Crystal & Symmetry & Theory & Remark & Result \\
\hline
silica & #182 & rigid-ion Morse (force field) & doubtful & conventional cell volume 204.1 Å³; number of formula units Z 4 \\
MoAg & R-3m & GGA-PBEsol & - & conventional cell volume (hexagonal axes) 95.01 Å³; number of atoms in the cell 6 \\
HfTi2AlB & #123 & BEEF-vdW & - & conventional cell volume (Z = 1) 83.29 Å³ \\
Sc2Ge2Te5 & #164 & LDA & - & conventional cell volume 244.2 Å³; number of formula units Z 1; volume per atom 27.13 Å³ \\
Ta2CoSi2 & #71 & GGA-PBEsol & doubtful: it relaxed to a cell whose proportions differ from the given one's by over 8% & conventional cell volume 137.2 Å³; number of formula units Z 2 \\
Sc2IrCo & Fm-3m & r²SCAN & - & conventional cell volume (Z = 4) 258.7 Å³ \\
rubidium manganese bromide & #221 & r2SCAN+U+rVV10 & - & conventional cell volume (Z = 1) 151.5 Å³ \\
ScHf7B8C4 & #160 & r²SCAN & - & conventional cell volume (hexagonal axes, 60 atoms) 658.2 Å³ \\